DFT results

orthorhombic ZnSnN2 (space group Pna21) | r²SCAN | unit cell volume 215.8 Å³ | number of atoms in the cell 16 | volume per atom 13.49 Å³
Mn2CoNiGe2 (space group P-6m2, hexagonal) | PET-OMat-S (machine-learned potential) | unit cell volume 74.52 Å³ | number of formula units Z 1
In4Al3P4As3 (space group R3m, rhombohedral) | GGA-PBEsol | unit cell volume (hexagonal axes, 42 atoms) 1020 Å³
CdZnSi2Sb3P (space group P1, triclinic) | r²SCAN | unit cell volume 211.2 Å³ | number of formula units Z 1
Hf4ZnAlN2 (space group P-6m2, hexagonal) | r²SCAN | unit cell volume 124.4 Å³ | number of formula units Z 1
Hg4Sn2S3Te3 (space group P3m1, trigonal) | GGA-PBEsol | unit cell volume 295.1 Å³ | number of atoms in the cell 12
Nb5Tl (space group Cmmm, orthorhombic) | PET-OMat-S (machine-learned potential) | unit cell volume 227.7 Å³ | number of atoms in the cell 12 | volume per atom 18.97 Å³
Cd5SeTe4 (space group R3m, rhombohedral) | PET-OMat-S+D3(BJ) (machine-learned potential) | unit cell volume (hexagonal axes) 1003 Å³ | number of formula units Z 3
Si7C3 (space group R3m, rhombohedral) | MEAM (force field) (remark: doubtful: it relaxed to a cell whose proportions differ from the given one's by over 8%) | unit cell volume (hexagonal axes, Z = 3) 421.8 Å³
NbSe2Br2 (space group P-1) | r²SCAN+rVV10 | unit cell volume (Z = 2) 260.9 Å³
Sn2SiGeO8 (space group Pmmm, orthorhombic) | PET-MAD-S 1.6+D3(BJ) (machine-learned potential) | unit cell volume 124.1 Å³ | number of formula units Z 1
YZrNi2 (space group P21/m, monoclinic) | r²SCAN | unit cell volume (Z = 2) 145.6 Å³
TaNb2N3 (space group Cm) | GGA-PBE | unit cell volume 131.2 Å³ | number of atoms in the cell 12
BaLaSbO5 (space group P-1, triclinic) | r²SCAN | unit cell volume (Z = 2) 261.0 Å³
Mo3NbO8 (space group P2/m, monoclinic) | PET-OMat-S (machine-learned potential) | unit cell volume (12 atoms) 147.3 Å³ | volume per atom 12.28 Å³
Tl2MnUTe4 (space group P2/m, monoclinic) | r²SCAN+rVV10 | unit cell volume 259.8 Å³ | number of atoms in the cell 8